DFT results

| Compound | Method | Remark | Result |
|---|---|---|---|
| vertical GeSe/SnS heterostructure of monolayers | r2SCAN+rVV10 | - | interlayer binding energy 22.0 meV/Å^2; separation between the two sheets 3.21 Å; interface dipole barrier 0.0339 eV |
| vertical phosphorene/CdI2 heterostructure of monolayers | r2SCAN+rVV10 | - | interlayer binding energy 13.18 meV/Å^2; separation between the two sheets 3.653 Å; interface dipole barrier 0.088 eV |
| BiTeCl on GeS | r2SCAN+rVV10 | unreliable, as it has next to no gap | interlayer binding energy 12.2 meV/Å^2; separation between the two sheets 3.24 Å; interface dipole barrier 0.00843 eV |
| vertical Mo0.75W0.25Te2/PtTe2 heterostructure of monolayers | r2SCAN+rVV10 | - | interlayer binding energy 15.65 meV/Å^2; separation between the two sheets 3.831 Å; interface dipole barrier -0.095 eV |
| vertical GaGeTe/BiI3 heterostructure of monolayers | r2SCAN+rVV10 | - | interlayer binding energy 10.38 meV/Å^2; separation between the two sheets 3.833 Å; interface dipole barrier -0.002 eV |
| MoSTe on MoSe2 | r2SCAN+rVV10 | - | interlayer binding energy 17.86 meV/Å^2; separation between the two sheets 3.733 Å; interface dipole barrier -0.118 eV |
| vertical SnO/ZrNI heterostructure of monolayers | r2SCAN+rVV10 | - | interlayer binding energy 11.5 meV/Å^2; separation between the two sheets 3.98 Å; interface dipole barrier 0.0659 eV |
| Bi2Se3 on WS2 | r2SCAN+rVV10 | - | interlayer binding energy 15.36 meV/Å^2; separation between the two sheets 3.363 Å |
| HfSSe on HfS3 | r2SCAN+rVV10 | - | interlayer binding energy 15.3 meV/Å^2; separation between the two sheets 3.43 Å; interface dipole barrier 0.0829 eV |
| vertical MgCl2/ZrS2 heterostructure of monolayers | r2SCAN+rVV10 | - | interlayer binding energy 10.5 meV/Å^2; separation between the two sheets 3.34 Å; interface dipole barrier -0.0910 eV |
| vertical Mo0.5W0.5S2/PtS2 heterostructure of monolayers | r2SCAN+rVV10 | - | interlayer binding energy 16.08 meV/Å^2; separation between the two sheets 3.401 Å; interface dipole barrier -0.013 eV |
| ZrS3 on Cu2WS4 | r2SCAN+rVV10 | - | interlayer binding energy 13.2 meV/Å^2; separation between the two sheets 3.30 Å; interface dipole barrier -0.0344 eV |